First-principles data

Crystal & Space group & Case & Method & Remark & Result \\
\hline
MoPtNi2 & I-4m2 & (100) surface, 3.6 Å film & PBEsol+DMFT & - & largest long-lived d-shell local moment in the paramagnetic state 0.355 Bohr magnetons; largest instantaneous d-electron local moment 1.893 Bohr magnetons; quasi-particle mass in units of the bare band mass 1.438 \\
ordered Hf0.25Ti0.75Se2 & C2/m & biaxial ε∥ = +0.75%, (001) plane & PBEsol & - & V/N 21.8 Å³/atom \\
AsCsSe2 & Pbca & Br incorporated on the Se sublattice, growth environment most conducive to this defect, lattice site 8c (0.14, 0.03, 0.42) & r²SCAN+rVV10 with HSE06 band edges & - & formation energy at the VBM for charge state +1 0.62 eV; formation energy at the VBM for charge state 0 1.41 eV; formation energy at the VBM for charge state -1 2.65 eV \\
Au4NiZn2 & I4/mmm & - & r2SCAN & - & ρλ along the worst axis 33.4 ×10⁻¹⁶ Ω m² \\
C8H8FNO & Cc & - & r²SCAN+rVV10 & - & 11 component of the elastic stiffness tensor in Voigt notation 16.5 GPa; 12 component of the elastic stiffness tensor in Voigt notation 14.9 GPa; 13 component of the elastic stiffness tensor in Voigt notation 5.8 GPa; 22 component of the elastic stiffness tensor in Voigt notation 21.5 GPa; 23 component of the elastic stiffness tensor in Voigt notation 5.9 GPa; 33 component of the elastic stiffness tensor in Voigt notation 33.3 GPa \\
Ag8Al2Sn & C2/m & - & r2SCAN & - & density of states at the Fermi level 0.26 per eV per atom \\
In2O5Sr2 & C2/m & Mn incorporated on the In sublattice & r²SCAN with HSE06 band edges & further charges may be stable & E(2+/+) - E_VBM 0.70 eV; E_CBM - E(2+/+) 2.33 eV; E(+/0) - E_VBM 1.80 eV; E_CBM - E(+/0) 1.23 eV \\
GaUBr5 & C2/c & - & r²SCAN+U & - & valence band edge splitting ΔEv between spin channels 0.21 eV; E_CBM(opposite spin) − E_CBM 1.02 eV \\